Within r2SCAN, Zr₄AlGe₇ (zirconium aluminum germanide) [I4̄m2] is found to have an Al-site Vzz of -1.79 ×10²¹ V/m², a (Vxx − Vyy)/Vzz at the Al site of 0.00, an Al NQCC (absolute value) of 6.36 MHz and a highest pure quadrupole resonance frequency of aluminum of 1.91 MHz.
Within r2SCAN, Ag₂SnCl₆ (silver tin chloride) [R3̄] (remark: without LO-TO splitting) is found to have a highest optical phonon frequency at Γ of 290 1/cm.
Within r2SCAN+rVV10, TlGaZrBr₆ (thallium gallium zirconium bromide) [P3̄1c] is found to have a V/N of 35 Å^3/atom.
Within r2SCAN, the (101) surface of CaZn2Al2 [I4/mmm] (ending in Al over Zn and, on the other side, ending in Ca over Al) is found to have a surface energy averaged over both terminations of 1.25 J/m2 and an average tensile surface stress (τ11 + τ22)/2 of 0.4 N/m.
Within HSE06, NiCN₂ (nickel cyanamide) [P6̄m2] is found to have a magnetic moment per atom of 0.0 μB/atom.
Ru (elemental ruthenium) [R3̄m] was studied in r2SCAN, where its modulus of rigidity equals 199 GPa, its modulus of elasticity equals 498 GPa, its transverse contraction ratio equals 0.25, its D_calc equals 12.4 g/cc, its bulk modulus equals 336 GPa and its elastic anisotropy index Aᵁ equals 0.17. When Ru (P63/mmc) is measured, the shear modulus is 176 GPa, the density is 12370 kg/m³, or 12.37 g/cm³ (293 K) and the bulk modulus is 320 GPa. When Ru (hcp, P63/mmc) is measured, the Young's modulus is 414 GPa (293 K, static) and the Poisson's ratio is 0.25 (298 K, annealed).
YNbN₂ (yttrium niobium nitride) [R3m] was studied in r2SCAN, where its κph,a (300 K, r2SCAN BTE) equals 60.14 W/(m K), its lattice contribution to the thermal conductivity along b at 300 K (Boltzmann transport, r2SCAN meta-GGA) equals 60.14 W/(m K), its lattice thermal conductivity along the c axis at 300 K (BTE, r2SCAN) equals 40.59 W/(m K), its r2SCAN BTE mean free path Λ50 at 50% thermal conductivity accumulation at 300 K equals 80.5 nm, its isotope-pure κph at T = 300 K, averaged over directions (BTE, r2SCAN) equals 53.64 W/(m K) and its four-phonon scattering rate of heat-carrying phonons normalized to their total rate at 300 K (Boltzmann equation, r2SCAN functional) equals 3.0 %.
rock-salt NaCl [Fm-3m] was studied in rVV10, where its lattice parameter a equals 5.600 Å. Experimentally, NaCl (Fm-3m) has a = 5.64 Å.
Mn_Os (site 2 of 2) in OsSi₂ (osmium disilicide) [Cmce] (sublattice concentration 1/8) was studied in rVV10 (remark: doubtful: it includes the strain energy of another functional's geometry), where its substitution energy E_sub equals 0.4 eV.
Within r2SCAN, LiFeSe₂ (lithium iron selenide) [P6₃mc] (remark: doubtful: it includes the strain energy of another functional's geometry) is found to have an E − E(I41/amd) of 7.27 meV/atom.
Within HSE06, SrPdSe₂O₆ [C2/c] is found to have a calculated band gap of 3.3 eV.
AlSr₂GeO₆ [Fm3̄m] was studied in r2SCAN (remark: the magnetic order is undecided), where its maximum local magnetic moment equals 0.13 μ_B, its magnetization equals 0.09 T, its magnitude of the spin polarisation of the Fermi-level density of states equals 33 % and its min(E_non-FM) − EFM equals 0.0 meV per magnetic atom.